First-principles data

Crystal; Space group; System; Method; Result
Ca3Gd4O9; R3; strontium dopant on a calcium site (SrCa) (site 3 of 3), 1-in-6 replacement; r2SCAN; "total spin moment ms of the cell 56 μB; highest spin moment of any atom 6.765 μB"
Zr4N3; C2/m; (100) surface, ending in half a plane of N over 2 Zr; r2SCAN; Δz of surface N (positive away from the slab center) -0.25 Å
LiScS2; R-3m; -; r2SCAN; enthalpy of formation -2.02 eV/atom
Ta2Pd; P4/nmm; -; PBEsol; wavenumber of the lowest-lying optical phonon at the Brillouin zone centre (negative if imaginary) 82.33 cm-1